Compound, Symmetry, Theory, Theoretical minimum vertical gap between the valence and conduction bands [eV], Calculated density [g/cm3], Energy above the lowest-energy combination of other phases [meV/atom]
tetragonal HgInAlSe4, I-4, HSE06+D3, 1.92, 5.94, 7